At the DFT (r2SCAN) level, Y2NbNi9 (P4/mmm) shows a formation energy of -0.21 eV per atom.
At the BEEF-vdW, with its ensemble's spread level, AuHf (P4/nmm) shows a formation energy of -0.49 eV per atom.
According to DFT (r2SCAN), MgNa₂O₂ (P2₁/c) has a formation energy of -1.97 eV per atom.
At the DFT (r2SCAN) level, Ge₃RhV₁₂ (Pmmm) shows a formation energy of -0.37 eV per atom.
At the DFT (r2SCAN) level, RuO2 (P42/mnm) shows a formation energy of -1.19 eV per atom. In the lab, it shows a formation enthalpy of -305 kJ/mol.
According to r2SCAN+rVV10, C₂H₆O₆S₂Zn (Cc) has a formation energy of -0.80 eV per atom.
According to vdW-DF2, NaCl-type lanthanum monoselenide has a formation energy of -1.99 eV per atom. Measurements on it find a formation enthalpy of -398.5 kJ/mol, or -2.065 eV/atom (298.15 K, derived from measured atomisation enthalpy, Knudsen effusion mass spectrometry).
According to PET-MAD-S 1.6 (machine-learned potential), Ag₅Al₄ (P6₃/mcm) has a formation energy of 0.05 eV per atom.